Simulation summary

Q: What does r2SCAN give for Au₇Ni (Fm3̄m)?
A: The bulk modulus is 159 GPa.

Q: What does r2SCAN give for AlGa₂InN₂As₂ (Pm) (on the lattice of InGa2AlN2P2)?
A: The lowest optical phonon at the zone centre (negative if imaginary) is 48.10 cm⁻¹.

Task: estimate the r²SCAN+rVV10 result for a random mixed crystal of Nb₀.₇₅Mo₀.₂₅Se₂ (R3m).
Answer: volume 22 Å³ per atom

Task: estimate the r²SCAN+rVV10 result for LaSbSe (P4/nmm).
Answer: unscreened plasma energy of free electrons 4.72 eV, least unscreened plasma energy over polarisations 0.33 eV, sunlight absorbed by an opaque piece 50 % and mean interband ε2 from 800 to 2500 nm 6.2

Q: What does r²SCAN+rVV10 give for Er(101̄0)/Au(111), fit 2?
A: The work of separation is 3.69 J/m², the shortest distance across is 2.76 Å and the contact potential is -1.68 eV.

Q: What does r²SCAN+rVV10 give for SnCu₂Te₃ (Fdd2)?
A: The volume is 28 Å³ per atom.

Task: estimate the r2SCAN result for AgPd₁₄Te (Amm2).
Answer: mean Bader charge (Pd) -0.04 e, mean Bader charge (Ag) 0.15 e and mean Bader charge (Te) 0.43 e

Task: estimate the r2SCAN result for Ga₃Pt₄Sr₂P (P4̄m2).
Answer: mean Bader basin volume (Sr) 17.5 Å³, mean Bader basin volume (Pt) 24.4 Å³, mean Bader basin volume (Ga) 14.4 Å³ and mean Bader basin volume (P) 17.4 Å³